Computed values

We ran PET-MAD-S 1.6 (machine-learned potential) on In2YAlN4 (space group I-42m) and found that its cell volume is 235.1 Å³, its number of atoms in the cell is 16 and its volume per atom is 14.70 Å³.

We ran HSE06 hybrid DFT on Sr3SSe2 (space group Immm) and found that its cell volume is 356.9 Å³, its number of atoms in the cell is 12 and its volume per atom is 29.74 Å³.